Computed values

compound  method  remark  zero-frequency relative permittivity of the film's bulk crystal in the out-of-plane direction  bulk high-frequency dielectric constant of the film material along the film normal
rhombohedral LaAlO3 (10-14) (distorted by relaxation) on a fluorite-type NiSi2 (110) substrate  r2SCAN+rVV10  this method missed its lab check  26.4  4.42
Fm-3m SrF2(111) on monolayer WS2  r2SCAN+rVV10  this method missed its lab check  6.49  2.18